compound, symmetry, case, theory, remark, energy of defect formation with the Fermi level at the gap centre [eV]
ordered Mg0.5Cd0.5Te, Pmc21, "F-on-Te substitution (F_Te), 2a position (0, 0.16, 0.63), optimal growth conditions for forming this defect", r2SCAN+rVV10 with HSE06 band edges, -, 1.65
AgAuCl4, C2/c, "Ag vacancy (V_Ag), atomic chemical potentials pinned by the products of host decomposition", r2SCAN+rVV10 with HSE06 band edges, further charges may be stable, 0.79
BaGaSnH, P3m1, "B-on-Sn substitution (B_Sn), atomic chemical potentials pinned by the products of host decomposition", r2SCAN with HSE06 band edges, -, 2.42
dolomite-type CaSn(BO3)2, -, "Li-on-Ca substitution (Li_Ca), growth conditions most conducive to defect formation", r2SCAN with HSE06 band edges, further charges may be stable, 0.68
SrMg2N2, P-3m1, "antisite Sr on the Mg sublattice (Sr_Mg), growth conditions most conducive to defect formation", r2SCAN with HSE06 band edges, -, 1.59
ordered CdTe0.75Se0.25, R3m, "In-on-Cd substitution (In_Cd), 3a position (0, 0, 0.74), optimal growth conditions for forming this defect", r2SCAN+rVV10 with HSE06 band edges, -, -0.20
ordered CdSe0.2S0.8, R3m, "Cd vacancy (V_Cd), 3a position (0, 0, 0), optimal growth conditions for forming this defect", r2SCAN+rVV10 with HSE06 band edges, further charges may be stable, 1.38